r2SCAN gives FeNiRh2Zn2 in P-3m1 a conventional cell volume of 76.56 Å³ and a number of formula units Z of 1. r²SCAN+rVV10 gives CdH2I5 in P1 a volume of the conventional unit cell of 309.5 Å³, a number of atoms in the cell of 8 and a volume per atom of 38.69 Å³.